DFT results

compound	symmetry	system	method	result
Lu2CaO4	Pnma	hydrogen at an interstitial site	the study of a defect (r2SCAN+rVV10, against HSE06's band edges)	defect formation energy at mid-gap under the most favorable growth conditions 1.02 eV; formation energy of H_i⁺ at the VBM relative to H2 gas -1.63 eV
W7Ta	Im-3m	-	r²SCAN	DOS near E_F (about ±0.2 eV) 0.387 states/eV per atom; G_H 147.8 GPa; Young's modulus E in the Hill approximation 381.8 GPa; stiffness matrix element C11 532.0 GPa; stiffness matrix element C12 191.6 GPa; stiffness matrix element C44 134.5 GPa